Ce2GaAl4Si in Amm2 | optB86b-vdW | energy of formation: -0.46 eV per atom
ZnScMoS₄ in Imma, no. 74 | DFT (r2SCAN) | energy of formation: -1.30 eV per atom
In3Al2GaSb6 in P31m | PET-MAD-S 1.6 (machine-learned potential) | energy of formation: -0.22 eV per atom
Nb₂PtNi₃ in Pmm2, no. 25 | WC (remark: doubtful: it includes the strain energy of another functional's geometry) | energy of formation: -0.39 eV per atom
CsBiF₆ in R-3, no. 148 | DFT (r2SCAN) | energy of formation: -2.41 eV per atom
LuSbO₄ in P2/c, no. 13 | DFT (r2SCAN) | energy of formation: -2.64 eV per atom
HfAuN in R-3m, no. 166 | SevenNet-l3i5 (machine-learned potential) | energy of formation: -1.07 eV per atom
Li₃NbS₂Se₂ in Cc, no. 9 | MACE-MPA-0+D3(BJ) (machine-learned potential) | energy of formation: -1.05 eV per atom
C₆H₂CdN₂O₄ in P2₁/c, no. 14 | r2SCAN+rVV10 | energy of formation: -0.55 eV per atom
MnCdAl2 in I4/mmm | hybrid DFT (HSE06) (remark: not the ground state; doubtful) | energy of formation: 0.07 eV per atom
NdMnSbO in P4/nmm, no. 129 | DFT (r2SCAN) | energy of formation: -1.93 eV per atom
NiCr₃P₆Te₂O₂₄ in P1, no. 1 | r2SCAN+U | energy of formation: -2.11 eV per atom
Ti17O47 in P2/m | DFT (r2SCAN) (remark: doubtful: it includes the strain energy of another functional's geometry) | energy of formation: -2.16 eV per atom
CsAtCl₆ in R-3m, no. 166 | r2SCAN+rVV10 | energy of formation: -1.01 eV per atom
Tl2PbIn2Br6 in C2/m | r2SCAN+rVV10 | energy of formation: -0.85 eV per atom
Cd₂Hg₂S₂SeTe in Amm2, no. 38 | DFT (r2SCAN) | energy of formation: -0.44 eV per atom
Ta4Nb2Fe7 in R-3m | DFT (r2SCAN) | energy of formation: -0.07 eV per atom
Cu₇AgP₁₆ in P1, no. 1 | DFT (r2SCAN) | energy of formation: -0.15 eV per atom
Sr₃Al₄Ge₂ in P-62m, no. 189 | DFT (r2SCAN) | energy of formation: -0.40 eV per atom
AgGa0.9In0.1O2 in R-3m, random alloy | DFT (r2SCAN) | energy of formation: -1.40 eV per atom
VCo3Pt12 in P4/mmm | DFT (r2SCAN) | energy of formation: -0.23 eV per atom
In₅GaAs₂Sb₄ in Cm, no. 8 | DFT (r2SCAN) | energy of formation: -0.27 eV per atom
Nb₃Ni in Cmmm, no. 65 | DFT (r2SCAN) | energy of formation: -0.06 eV per atom
Cs₂MgGeTe₄ in C2, no. 5 | r2SCAN+rVV10 | energy of formation: -0.88 eV per atom
Mg₂HgCdS₄ in I-42m, no. 121 | hybrid DFT (HSE06) | energy of formation: -1.04 eV per atom
Rb₂PbHg₂Se₄ in C2/m, no. 12 | r2SCAN+rVV10 | energy of formation: -0.77 eV per atom
LaZn₂Al₃ in P6/mmm, no. 191 | DFT (r2SCAN) | energy of formation: -0.36 eV per atom
MgTaCo₂ in Fm-3m, no. 225 | PET-OMat-S (machine-learned potential) | energy of formation: -0.13 eV per atom
Al4N3P in Amm2 | DFT-PBEsol | energy of formation: -0.98 eV per atom
BaCu₂O₃ in Cmmm, no. 65 | DFT (LDA) (remark: doubtful: it includes the strain energy of another functional's geometry) | energy of formation: -1.56 eV per atom
AuRhSe₂ in R-3m, no. 166 | PET-OMAD-S (machine-learned potential) | energy of formation: -0.26 eV per atom
InGaSe₃ in P6₁, no. 169 | r2SCAN+rVV10 | energy of formation: -0.69 eV per atom